DFT results

Task: estimate the N12 result for cadmium indium sulfide (space group P4̄2m, No. 111).
Answer: conventional cell volume 179.0 Å³ and number of formula units Z 1

Q: What does HSE06 give for PbZn₃Te₄ (space group P4̄3m, No. 215)?
A: The conventional cell volume is 267.4 Å³, the number of atoms in the cell is 8 and the volume per atom is 33.43 Å³.

Q: What does r²SCAN give for Sc₃ZrGaSi₂Te (space group Cmcm, No. 63)?
A: The conventional cell volume (Z = 4) is 652.2 Å³ and the volume per atom is 20.38 Å³.

Q: What does GGA-PBEsol give for InW₃ (space group Fm3̄m, No. 225)?
A: The conventional cell volume (Z = 4) is 266.1 Å³.

Task: estimate the r²SCAN+rVV10 result for Tl₂SbBr₅ (space group C2, No. 5).
Answer: conventional cell volume 626.4 Å³ and number of atoms in the cell 16

Task: estimate the r²SCAN result for Fe₃CoPdIr (space group P3m1, No. 156).
Answer: conventional cell volume 77.91 Å³ and number of atoms in the cell 6

Q: What does EAM (force field) give for PdFe₃ (space group R3̄m, No. 166)?
A: The conventional cell volume (hexagonal axes) is 152.4 Å³ and the number of atoms in the cell is 12.

Task: estimate the rev-vdW-DF2 result for CoTa2Se6 (space group C2/m).
Answer: conventional cell volume 387.1 Å³, number of atoms in the cell 18 and volume per atom 21.51 Å³